Calculations on B19 NbPt with r2SCAN (remark: the magnetic order is undecided) yield a total spin moment of 0.00 μB/formula unit.

With r2SCAN, we obtain for the rubidium chromium sulfide RbCr3S5 (space group C2/m, monoclinic) a magnetic moment of 0.00 μB per formula unit.

With r2SCAN, we obtain for spinel tritin tetranitride (space group Fd-3m, cubic) a net moment of 0.00 μB per formula unit.

With PBEsol, we obtain for the barium platinum nickel oxide Ba2PtNiO6 (space group Fm-3m, cubic) a total spin moment of 3.99 μB/formula unit.

Calculations on lithium cyanide (space group Pnma, orthorhombic) with r2SCANh yield a magnetic moment of 0.00 μB/formula unit.

Calculations on Sn4Bi3 (space group I-43d) with r2SCAN+rVV10 yield a total spin moment of 0.00 μB/formula unit.

With r2SCAN+rVV10, we obtain for Sn6TaOF15 (space group Cc) a total spin moment of 0.00 μB per formula unit.

Calculations on the cesium copper fluoride Cs2Cu2F7 (space group C2/m, monoclinic) with r2SCAN yield a total magnetic moment of 0.00 μB per formula unit.

With r2SCAN+D4, we obtain for C15 LaPt2 (space group Fd-3m, cubic) a magnetic moment of 0.00 μB per formula unit.

With r2SCAN, we obtain for the zirconium tungsten oxide ZrWO4 (space group P-1, triclinic) a net magnetic moment per formula unit of 0.00 μB.

With AM05, we obtain for the barium iron bismuth oxide Ba2FeBiO6 (space group Fm-3m, cubic) (remark: not the ground state) a magnetic moment of 2.94 μB/formula unit.

Calculations on the tungsten rhenium carbide W2Re3C5 (space group P-6m2, hexagonal) with r2SCAN yield a magnetic moment per formula unit of 0.00 μB.